Calculations on Fm-3m MgO(100) on I-43m Li3NbO4(100) with r2SCAN+rVV10 with HSE06 band edges yield a valence offset (film less substrate) of 0.71 eV and a conduction offset (film less substrate) of 1.92 eV.
With r2SCAN+rVV10 with HSE06 band edges, we obtain for a La interstitial (Laᵢ) in LaSb₃Te₆ (P2₁/m, monoclinic) (under the most favorable growth conditions for the defect) (remark: further charges may be stable) a formation energy with Fermi level in mid gap of 1.84 eV.
Calculations on the (100) surface of MgTiN2 (I41/amd) (ending in MgTiN2 over MgTiN2, from the bulk band edges) with hybrid DFT (HSE06) yield a surface ionization energy of 4.47 eV.
With r2SCAN with HSE06 band edges, we obtain for a C atom occupying a N lattice site (C_N) in La₅O₂NS₄ (C2/m, monoclinic) (under the most favorable growth conditions for the defect) (remark: further charges may be stable) a formation energy with Fermi level at valence band top (charge 0) of 2.30 eV and a formation energy with Fermi level at valence band top (charge -1) of 3.76 eV.
With DFT (r2SCAN), we obtain for ErCu₂Ga₂ (I4/mmm, tetragonal) a volume of 16.6 Å³ per atom.
Calculations on LiBi3S5 (C2/m) with DFT (r2SCAN) yield an electron effective mass of 0.33 electron masses.
With r2SCAN with spin–orbit coupling, we obtain for conduction electrons in HgGa₄P₄Se (R3m, rhombohedral) a Seebeck coefficient at 600 K (doping 1e+18 per cm³) of -444 μV/K, a Seebeck coefficient at 600 K (doping 1e+19 per cm³) of -286 μV/K, a Seebeck coefficient at 600 K (doping 1e+20 per cm³) of -187 μV/K and a Seebeck coefficient at 600 K (doping 1e+21 per cm³) of -84 μV/K.
Calculations on a-Sb₀.₅₂Te₀.₁₄Se₀.₂₁S₀.₁₃ with r2SCAN+rVV10 (remark: a learned potential made the glass; this method failed its lab check; its conductivities tend to be low) yield a Allen-Feldman thermal conductivity at 300 K of 0.160 W/(m K) and a thermal diffusivity at 300 K of 0.126 mm²/s.
Calculations on Li on Cd's site in CdZnSe2 (Cm) (site 2a at 0 0 0, in the growth that favours it most) with r2SCAN+rVV10 with HSE06 band edges yield a formation energy with Fermi level in mid gap of 0.14 eV.
Calculations on zinc disulfate (ZnS₂O₇) (P1̄, triclinic) with DFT (r2SCAN) yield an electronic permittivity of 2.47, an ionic permittivity of 3.32, a refractive index of 1.57, a birefringence of 0.030, a reflectance below the gap of 0.049 and an electronic polarisability of 10.4 Å³ per formula unit.
Calculations on LiLuO₂ (I4₁/amd, tetragonal) with DFT (r2SCAN) yield a density of 7.50 g/cm³, an energy above competing phases of 7 meV/atom and a cohesive energy of 6.07 eV/atom.
With SG4, we obtain for BaAlGeF (P4/nmm, tetragonal) a formation energy of -1.71 eV per atom.
Calculations on cubic BP(111)A grown on SiC(111)B (F4̄3m), coincidence cell 3 with r2SCAN+rVV10 with HSE06 band edges (remark: not checked against measurements) yield a valence offset (film less substrate) of 1.58 eV and a conduction offset (film less substrate) of 1.30 eV.
With DFT (r2SCAN), we obtain for AuO (C2/c) (at 300 K) a lattice thermal conductivity within one 100 nm grain (a) of 11 W/(m K), a lattice thermal conductivity within one 100 nm grain (b) of 4.3 W/(m K) and a lattice thermal conductivity within one 100 nm grain (c) of 14 W/(m K).
With DFT (r2SCAN), we obtain for Sr₂Zn₅Sn₃ (Ibam, orthorhombic) a mean Bader basin volume (Sr) of 20.1 Å³, a mean Bader basin volume (Zn) of 19.6 Å³ and a mean Bader basin volume (Sn) of 30.6 Å³.
Calculations on La₈Sn₃Sb₃ (C2, monoclinic) with r2SCAN+rVV10 yield a magnetic moment of 0.13 μB per atom.
Calculations on Pd₂Pt₂Cu (Immm, orthorhombic) with DFT (r2SCAN) yield a volume of 14.5 Å³ per atom.
With DFT (r2SCAN), we obtain for VRhPdAu (P4mm, tetragonal) (remark: metallic, and in good metals electrons carry most of the heat) a bulk over shear modulus of 3.08, a longitudinal sound speed of 4.56 km/s, a transverse sound speed of 2.17 km/s, a mean sound speed of 2.44 km/s, a Debye temperature of 295 K and a minimum lattice thermal conductivity of 0.82 W/(m K).
With DFT (r2SCAN), we obtain for 9R sodium a permittivity at 633 nm (ε1) of -8.6 and a permittivity at 633 nm (ε2) of 0.60.
Calculations on Li2BaS2 (I4/mmm) with DFT (r2SCAN) yield a theoretical band gap of 2.38 eV.
Calculations on Ag2InGaO4 (P-3m1) (carriers: electrons) with PBEsol, with HSE06's band energies yield an acoustic phonons' share of the electrons' resistance, to the nearest 5% of 5 % and an electrons' density-of-states mass on HSE06's bands of 0.34 mₑ.
Calculations on the inner-shell 2p3/2 electrons of Si atoms in C49 titanium disilicide with hybrid DFT (HSE06) yield a binding energy from the Fermi level of 99.52 eV.
Calculations on F on O's site in Ti3W(PO4)6 (R3) (site 9b at 0.02 0.82 0.05, in the growth that favours it most) with r2SCAN with HSE06 band edges (remark: further charges may be stable) yield a formation energy with Fermi level at valence band top (charge +1) of -2.07 eV and a formation energy with Fermi level at valence band top (charge 0) of 0.76 eV.
Calculations on LiEu₃O₄ (Pnma, orthorhombic) with DFT (r2SCAN) yield a states at the Fermi level of 1.25 per eV per atom.
With DFT (r2SCAN), we obtain for ZrTaAl (Imma, orthorhombic) a field gradient Vzz (Zr) of -4.63 ×10²¹ V/m², a field gradient's asymmetry (Zr) of 0.79, a quadrupole coupling size (Zr) of 19.7 MHz, a highest NQR line (Zr) of 5.39 MHz, a field gradient Vzz (Ta) of 23.3 ×10²¹ V/m² and a field gradient's asymmetry (Ta) of 0.03.
Calculations on N in an interstitial position (Nᵢ) in diamond (carbon) with hybrid DFT (HSE06) yield a transition level above valence band (+1/0) of 0.72 eV, a transition level below conduction band (+1/0) of 4.58 eV, a transition level above valence band (0/-1) of 4.00 eV and a transition level below conduction band (0/-1) of 1.30 eV.
With r2SCAN with spin–orbit coupling, we obtain for conduction electrons in ordered Mg₀.₅Cd₀.₅Te₀.₅Se₀.₅ (I2₁2₁2₁, orthorhombic) a Seebeck coefficient at 600 K (doping 1e+18 per cm³) of -365 μV/K, a Seebeck coefficient at 600 K (doping 1e+19 per cm³) of -180 μV/K and a Seebeck coefficient at 600 K (doping 1e+20 per cm³) of -58 μV/K.
Calculations on Rb4Te3Se (Pm) (-3% biaxial strain in the (001) plane) with hybrid DFT (HSE06) yield a theoretical band gap of 1.52 eV.
With DFT (PBEsol), we obtain for a PbSnSe₂(1 0 0) slab (P4/nmm, tetragonal) (4.4 Å thick film) a mean distance to the nearest neighbour of 2.778 Å, a distance between the film's outermost nuclei of 2.031 Å and a shortest distance between two atoms of 2.752 Å.
Calculations on Y₄NiRu₂ (R3̄m, rhombohedral) with DFT (r2SCAN) yield a bulk modulus of 88 GPa.
With r2SCAN+rVV10, we obtain for a film of cubic SrO(100) on trigonal Mg₃Nb₆O₁₁(112̄0) a work of separation of 1.56 J/m², a shortest distance across of 2.03 Å and an interface dipole of -2.08 eV.
Calculations on K₂CuUCl₈ (P2/m, monoclinic) with r2SCAN+U yield an other spins edge below the valence band top of 0.27 eV and an other spins edge above the conduction band bottom of 0.93 eV.